Computed values

r²SCAN gives takedaite (Ca<sub>3</sub>(BO<sub>3</sub>)<sub>2</sub>) (at T = 300 K) a lattice thermal conductivity of 2.1 W/(m K), an isotopically pure lattice thermal conductivity of 2.2 W/(m K), a lattice thermal conductivity in 100 nm grains of 2.0 W/(m K), a lattice thermal diffusivity of 0.85 mm²/s, an isochoric heat capacity of 2.44 MJ/(m³ K) and a heat capacity weighted anharmonic linewidth percent of frequency of 4.1.